Q: What does HSE give for an As vacancy (V_{As}) in chalcopyrite magnesium germanium diarsenide?
A: The zero-phonon line (ZPL) for electron capture at q = 0 is 0.91 eV, the Franck-Condon shift d_FC for capture of an electron by a center of charge 0 is 0.22 eV, the mean phonon energy ħω for electron capture at q = 0 is 22 meV, the lower bound on the Huang–Rhys factor S for electron capture in charge state 0 is 10.3, the classical electron capture barrier for charge state 0 is 0.53 eV and the luminescence peak if a centre of charge 0 captures an electron radiatively is 0.69 eV.

Q: What does r2SCAN with HSE06 band edges give for a N substitutional on O (N_{O}) in orthorhombic La₂TiO₅ (crystallographic site 4c, frac. coords. [0.26, 0.25, 0.38])?
A: The zero-phonon line (ZPL) for electron capture at q = 0 is 3.08 eV, the mean phonon energy ħω for electron capture at q = 0 is 57 meV, the lower bound on the Huang–Rhys factor S for electron capture in charge state 0 is 23.5, the classical electron capture barrier for charge state 0 is 0.56 eV and the luminescence peak if a centre of charge 0 captures an electron radiatively is 1.74 eV.